Computed values

Task: estimate the r2SCAN+rVV10 result for KTl2SeF (space group No. 11).
Answer: ΔE_hull 87 meV atom⁻¹, cohesive energy E_c 3.20 eV atom⁻¹, volumetric mass density 6.58 g/cc and energy of formation including the spin-orbit interaction -1.312 eV atom⁻¹

Task: estimate the r2SCAN+rVV10 result for RbSmHgTe3 (rubidium samarium mercury telluride) (space group No. 63) (remark: 4f levels left out).
Answer: ΔE_hull 0.0 meV atom⁻¹, volumetric mass density 6.39 g/cc and energy of formation including the spin-orbit interaction -1.170 eV atom⁻¹

Task: estimate the r2SCAN+rVV10 result for C3H8S2 (space group No. 14).
Answer: ΔE_hull 65 meV atom⁻¹, cohesive energy E_c 3.82 eV atom⁻¹ and volumetric mass density 1.37 g/cc

Task: estimate the r2SCAN+rVV10 result for H2S·2HF (space group No. 1).
Answer: ΔE_hull 31 meV atom⁻¹, cohesive energy E_c 3.03 eV atom⁻¹ and volumetric mass density 1.39 g/cc

Task: estimate the r2SCAN result for Tl2AlPu3O12 (thallium aluminum plutonium oxide) (space group No. 12).
Answer: ΔE_hull 150 meV atom⁻¹, cohesive energy E_c 5.18 eV atom⁻¹, volumetric mass density 7.58 g/cc and energy of formation including the spin-orbit interaction -2.387 eV atom⁻¹

Task: estimate the r2SCAN result for Y2Ag3BiS6 (yttrium silver bismuth sulfide) (space group No. 12).
Answer: ΔE_hull 29 meV atom⁻¹, cohesive energy E_c 4.19 eV atom⁻¹, volumetric mass density 5.75 g/cc and energy of formation including the spin-orbit interaction -1.093 eV atom⁻¹

Q: What does r2SCAN+U give for Cs4Ni3F10 (cesium nickel fluoride) (space group No. 64)?
A: The ΔE_hull is 0.0 meV atom⁻¹ and the volumetric mass density is 4.89 g/cc.

Task: estimate the r2SCAN result for BaBi2O6 (space group P-31m).
Answer: ΔE_hull 0.0 meV atom⁻¹, cohesive energy E_c 4.12 eV atom⁻¹, volumetric mass density 6.88 g/cc and energy of formation including the spin-orbit interaction -1.396 eV atom⁻¹

Task: estimate the r2SCAN+rVV10 result for PbSnIBr3 (space group No. 63).
Answer: ΔE_hull 76 meV atom⁻¹, cohesive energy E_c 2.87 eV atom⁻¹, volumetric mass density 5.05 g/cc and energy of formation including the spin-orbit interaction -0.743 eV atom⁻¹

Task: estimate the r2SCAN+U result for HgNiCoF6 (mercury nickel cobalt fluoride) (space group No. 163).
Answer: ΔE_hull 26 meV atom⁻¹, volumetric mass density 6.08 g/cc and energy of formation including the spin-orbit interaction -2.065 eV atom⁻¹

Task: estimate the r2SCAN result for LiAcMn2H8 (lithium actinium manganese hydride) (space group No. 148).
Answer: ΔE_hull 43 meV atom⁻¹, cohesive energy E_c 2.84 eV atom⁻¹, volumetric mass density 5.00 g/cc and energy of formation including the spin-orbit interaction -0.319 eV atom⁻¹

Task: estimate the r2SCAN+rVV10 result for TlMnTiTe3 (thallium manganese titanium telluride) (space group No. 11).
Answer: ΔE_hull 19 meV atom⁻¹, cohesive energy E_c 3.67 eV atom⁻¹, volumetric mass density 6.81 g/cc and energy of formation including the spin-orbit interaction -0.596 eV atom⁻¹

Task: estimate the r2SCAN+rVV10 result for ScHBrCl (space group No. 186).
Answer: ΔE_hull 4 meV atom⁻¹, cohesive energy E_c 4.05 eV atom⁻¹ and volumetric mass density 3.72 g/cc

Q: What does r2SCAN give for Sr2PbZrO6 (strontium lead zirconium oxide) (space group No. 14)?
A: The ΔE_hull is 0.0 meV atom⁻¹, the cohesive energy E_c is 5.68 eV atom⁻¹, the volumetric mass density is 6.63 g/cc and the energy of formation including the spin-orbit interaction is -2.737 eV atom⁻¹.

Q: What does r2SCAN give for Li2AgCl3 (space group Fdd2)?
A: The ΔE_hull is 19 meV atom⁻¹, the cohesive energy E_c is 3.23 eV atom⁻¹ and the volumetric mass density is 2.84 g/cc.

Q: What does r2SCAN+U give for NaNb2WO8 (sodium niobium tungsten oxide) (space group No. 2)?
A: The ΔE_hull is 59 meV atom⁻¹ and the volumetric mass density is 6.05 g/cc.

Q: What does r2SCAN give for Sr3Ir2O7 (strontium iridium oxide) (space group No. 13)?
A: The ΔE_hull is 30 meV atom⁻¹, the cohesive energy E_c is 5.32 eV atom⁻¹, the volumetric mass density is 7.94 g/cc and the energy of formation including the spin-orbit interaction is -2.052 eV atom⁻¹.

Experimentally, NaTl2RhF6 (Fm-3m) has a density of 7 g/cm³ (elpasolite, powder).
Task: estimate the r2SCAN result for NaTl2RhF6 (space group Fm-3m).
Answer: ΔE_hull 0.0 meV atom⁻¹, cohesive energy E_c 3.78 eV atom⁻¹, volumetric mass density 7.06 g/cc and energy of formation including the spin-orbit interaction -2.148 eV atom⁻¹

Task: estimate the r2SCAN result for Ba2LaRu3O12 (barium lanthanum ruthenium oxide) (space group No. 12).
Answer: ΔE_hull 62 meV atom⁻¹, cohesive energy E_c 5.30 eV atom⁻¹ and volumetric mass density 6.13 g/cc

Task: estimate the r2SCAN+rVV10 result for Y2ScIn3Se6 (yttrium scandium indium selenide) (space group No. 12).
Answer: ΔE_hull 39 meV atom⁻¹, cohesive energy E_c 4.54 eV atom⁻¹ and volumetric mass density 5.33 g/cc

Task: estimate the r2SCAN+U+rVV10 result for K3Na3CrBr8 (potassium sodium chromium bromide) (space group No. 12).
Answer: ΔE_hull 29 meV atom⁻¹ and volumetric mass density 3.14 g/cc

Q: What does r2SCAN give for HfSnO4 (hafnium tin oxide) (space group No. 109)?
A: The ΔE_hull is 50 meV atom⁻¹, the cohesive energy E_c is 6.28 eV atom⁻¹, the volumetric mass density is 8.09 g/cc and the energy of formation including the spin-orbit interaction is -2.780 eV atom⁻¹.

Task: estimate the r2SCAN+U+rVV10 result for LiAgFeBr5 (lithium silver iron bromide) (space group No. 15).
Answer: ΔE_hull 76 meV atom⁻¹ and volumetric mass density 4.23 g/cc

Q: What does r2SCAN+U give for CaCoF5 (space group C2/c)?
A: The ΔE_hull is 0.0 meV atom⁻¹ and the volumetric mass density is 3.24 g/cc.

Task: estimate the r2SCAN result for Rb3Cd2Cl2F5 (space group No. 139).
Answer: ΔE_hull 1 meV atom⁻¹, cohesive energy E_c 3.46 eV atom⁻¹ and volumetric mass density 4.30 g/cc

Task: estimate the r2SCAN+U+rVV10 result for CuCdCl4 (copper cadmium chloride) (space group No. 15).
Answer: ΔE_hull 25 meV atom⁻¹ and volumetric mass density 3.87 g/cc

Task: estimate the r2SCAN+rVV10 result for Sr8ON4 (space group No. 216).
Answer: ΔE_hull 62 meV atom⁻¹, cohesive energy E_c 3.91 eV atom⁻¹ and volumetric mass density 3.97 g/cc

Q: What does r2SCAN give for CaPa2MoO8 (calcium protactinium molybdenum oxide) (space group No. 65)?
A: The ΔE_hull is 175 meV atom⁻¹, the cohesive energy E_c is 6.86 eV atom⁻¹, the volumetric mass density is 7.04 g/cc and the energy of formation including the spin-orbit interaction is -3.282 eV atom⁻¹.

Task: estimate the r2SCAN result for CuInZrSe3 (copper indium zirconium selenide) (space group No. 63).
Answer: ΔE_hull 51 meV atom⁻¹, cohesive energy E_c 4.23 eV atom⁻¹ and volumetric mass density 5.98 g/cc

Q: What does r2SCAN+U give for Na2CaWF8 (sodium calcium tungsten fluoride) (space group No. 47)?
A: The ΔE_hull is 32 meV atom⁻¹ and the volumetric mass density is 4.68 g/cc.

Q: What does r2SCAN+rVV10 give for Rb6Si2OS6 (space group No. 14)?
A: The ΔE_hull is 0.0 meV atom⁻¹, the cohesive energy E_c is 3.96 eV atom⁻¹ and the volumetric mass density is 3.03 g/cc.

Q: What does r2SCAN give for Chevrel-phase ThMo6S8?
A: The ΔE_hull is 0.0 meV atom⁻¹, the cohesive energy E_c is 5.33 eV atom⁻¹, the volumetric mass density is 6.42 g/cc and the energy of formation including the spin-orbit interaction is -1.100 eV atom⁻¹.